Computed values

SbS2 in C2/m; HSE06+D3; volume: 26 Å³/atom
rubidium thiobarbiturate (RbC4O2N2H3S) in C2/m; r²SCAN; bulk modulus: 18 GPa
NiTeSe4 in C2/m; r2SCAN+rVV10; shear modulus: 13.6 GPa; Young's modulus: 36.7 GPa; Poisson ratio: 0.35; density: 6.12 g/cm³; hydrostatic bulk modulus: 37.5 GPa; universal anisotropy index: 3.2
Ni9CrGe2 in P4/mmm; r²SCAN; energy of formation: -0.1 eV/atom
lithium holmium tetraphosphate (LiHoP4O12) in C2/c; r²SCAN (remark: 4f levels left out); energy above hull: 0.0 meV/atom; density: 3.70 g/cm³
(211)-oriented Sn2AgEr surface in P4/mmm; r2SCAN+rVV10; surface energy: 1.0 J/m2
alpha-quartz germanium oxide in P3_121, hafnium-hydrogen pair (Hf(Ge)–H(i)); PBE0 (remark: the host may rearrange around Hf_Ge–H_i(-1)); transition level above valence band (+1/-1): 5.02 eV
F-43m ZrCoBi(110) on C2/m BaBiO3(111); r2SCAN+rVV10 with HSE06 band edges; valence offset (film less substrate): 0.0222 eV; conduction offset (film less substrate): 0.730 eV
Mg(0001) deposited on BN(110) (zinc blende structure); r2SCAN+rVV10 (remark: this method failed its lab check); work of separation: 0.76 J/m²; work of adhesion (at most twice the metal's surface energy): 0.76 J/m²; contact angle: 81 degrees
OsGa15Se40 in P1; r2SCAN+rVV10 (remark: the magnetic order is undecided); net moment: 0.0 μB/atom
V2Pt3 in I4/mmm; r²SCAN; bulk modulus: 227 GPa
Cu2Cs2TeSe in Pm; r²SCAN; volume: 40 Å³/atom
GdTa7O19 in P-6c2; HSE; calculated least direct gap: 4.80 eV; calculated band gap with spin-orbit coupling: 4.64 eV
MoCu3La4O12 in P2_1/m; r²SCAN; net moment: 0.0 μB/atom
Ni20Al3B6 in Fm-3m, (110) surface, no spin; r²SCAN; surface energy: 2.6 J/m2
C7H13N5 in P-1; r2SCAN+rVV10 shifted to the HSE06 gap; refractive index at 589 nm (at 28° from b): 1.58; refractive index at 589 nm (at 14° from c): 1.71; refractive index at 589 nm (at 26° from a): 1.72